Simulation summary

When Co$_{4}$Zr$_{3}$Ge$_{4}$ [Immm] is calculated with PBEsol, the cell volume (22 atoms) is 320.3 Å³.
When BaMg2P2O8 [P-3] is calculated with r2SCAN, the cell volume (13 atoms) is 198.1 Å³.
We ran r2SCANh on wurtzstannite CZTS and found that its volume of the unit cell is 317.4 Å³ and its number of formula units Z is 2.
We ran PET-MAD-S 1.6 (machine-learned potential) on SrRuRhSi2 [I-4m2] and found that its volume of the unit cell is 181.9 Å³ and its number of atoms in the cell is 10.